SnAl2Au2 (I4/mmm, no. 139)
functional: HSE06
calculated bandgap: 0.00 eV

Ge2VI6 (C2/m, no. 12)
functional: r2SCAN+U+rVV10
Ge 4s orbital occupancy per atom: 2.0
centroid of the occupied Ge 4s PDOS (E_VBM = 0): -7.00 eV
Ge 4p orbital occupancy per atom: 1.9
V 3d orbital occupancy per atom: 3.7
centroid of the occupied V 3d PDOS (E_VBM = 0): -1.26 eV
I 5p orbital occupancy per atom: 5.2

C8H18N2Te4 (C2/m), at 1 GPa
functional: rev-vdW-DF2
harmonic mean of the directional hole effective masses: 4.008 m0

scheelite-type scandium orthovanadate (I41/a, no. 88), native scandium interstitial
functional: r2SCAN with HSE06 band edges
ZPL (h⁺ capture at q = +2): 2.00 eV
reorganisation energy λ for hole capture by a centre of charge +2: 0.85 eV
average phonon energy for hole capture in charge state +2: 71 meV
lower-bound estimate of the Huang–Rhys parameter S for hole trapping in charge state +2: 12.0
peak emission energy Eem for hole capture at charge +2 (if radiative): 1.15 eV

AlAu3Y4 (Pmm2, no. 25), zinc substitutional on gold (site 1 of 3), site fraction 1/12
functional: r2SCAN
unit cell dimension a: 3.778 angstrom
lattice parameter b: 4.571 angstrom
unit-cell parameter c: 11.15 angstrom
avg. dopant–NN distance (9 neighbors): 3.025 angstrom
change in cell volume per atom: -0.101 %

Mg2MnMoO6 (P1)
functional: r2SCAN+U and HSE06
effective e33 along the optimum direction: 0.90 C/m2
maximum longitudinal piezoelectric coefficient d33*: 4.2 pC/N
maximum shear piezoelectric coefficient d: 7.2 pC/N
abs(dh): 1.7 pC/N
maximum longitudinal piezoelectric voltage coefficient: 24.7 mV m/N
largest electromechanical coupling k_t²: 1.6 %

C17H14CuN5S (P-1, no. 2)
functional: r2SCAN+rVV10 shifted to the HSE06 gap
absorption threshold for vertical transitions at α = 1 μm⁻¹: 3.05 eV
calculated absorption onset relative to the band gap: 0.21 eV
absorption threshold for vertical transitions at α = 10 μm⁻¹: 4.78 eV
direct optical absorption coefficient α at λ = 589 nm: 0.00 per μm
limiting efficiency of a 0.5-micrometre-thick solar cell based on the direct absorption spectrum: 3.7 %

calcium chromate(VI) (CaCrO4) (I41/amd, no. 141)
functional: HSE06
calculated bandgap: 3.68 eV